{"compound": "Sc5Mg2Rh2Pt", "space_group": "P4/mbm", "method": "r²SCAN", "unscreened plasma energy of free electrons [eV]": 2.65, "least unscreened plasma energy over polarisations [eV]": 2.15, "lowest plasmon [eV]": 11.88, "plasmonic quality −ε1/ε2 at 633 nm": 0.37, "sunlight absorbed by an opaque piece [%]": 40, "daylight through a 10 nm film [%]": 33}
{"compound": "intermetallic Ir₂CuZn₃", "space_group": "Cmmm", "method": "r²SCAN", "unscreened plasma energy of free electrons [eV]": 4.90, "least unscreened plasma energy over polarisations [eV]": 4.41, "lowest plasmon [eV]": 15.22, "plasmonic quality −ε1/ε2 at 633 nm": 0.09, "sunlight absorbed by an opaque piece [%]": 42, "daylight through a 10 nm film [%]": 23}